Calculated properties

Gd2O2(CO3) (Cmcm)
functional: r2SCAN meta-GGA
unit-cell volume: 405.1 Å³
number of formula units Z: 4